Calculations on ScCrO4 [C2221] with r2SCAN+U yield a principal EFG component Vzz at the Sc site of 2.39 ×10²¹ V/m², an EFG asymmetry parameter η at the Sc site of 0.45, a magnitude of e²qQ/h at the Sc site of 12.7 MHz, a highest Sc NQR frequency of 2.67 MHz, a principal EFG component Vzz at the Cr site of 7.63 ×10²¹ V/m² and an EFG asymmetry parameter η at the Cr site of 0.43.
Calculations on TaCoRhGa [F-43m] with r²SCAN yield a ΔHf of -0.51 eV per atom.
With r2SCAN + SOC, we obtain for holes in Y4Te3S4 [C2/m] a Seebeck coefficient (1e+18 cm⁻³ doping, 900 K) of 726 μV K⁻¹, a Seebeck coefficient (1e+19 cm⁻³ doping, 900 K) of 530 μV K⁻¹, a Seebeck coefficient (1e+20 cm⁻³ doping, 900 K) of 332 μV K⁻¹ and a Seebeck coefficient (1e+21 cm⁻³ doping, 900 K) of 133 μV K⁻¹.
Calculations on K3Mo2Cl9 [P63/m] with r2SCAN+U+rVV10 yield a distance to the convex hull of 16 meV atom⁻¹ and a ρ_calc of 2.81 g/cc.